First-principles data

[r2SCAN] Sc5Rh2 (space group C2/c): unit cell volume (Z = 4) = 590.5 Å³
[HSE06] LiMgZn3Al (space group R3m): unit cell volume (hexagonal axes) = 301.1 Å³, number of formula units Z = 3, volume per atom = 16.73 Å³
[r²SCAN+rVV10] CsRaVSe4 (space group P2_1/m): unit cell volume (14 atoms) = 469.4 Å³
[r²SCAN+rVV10] ScSbTe3 (space group R3m): unit cell volume (hexagonal axes) = 467.4 Å³, number of atoms in the cell = 15, volume per atom = 31.16 Å³